We ran DFT-r2SCAN on NaCu6Se4 in R-3m and found that its plasma energy is 2.04 eV, its root mean square (RMS) electron velocity on the Fermi surface is 2.85 ×10⁵ m/s, its ρ0λ product is 35.8 ×10⁻¹⁶ Ω m², its smallest principal plasma frequency is 0.61 eV, its largest principal plasma frequency is 2.46 eV and its resistivity scaling figure of merit ρλ for the best axis is 24.8 ×10⁻¹⁶ Ω m².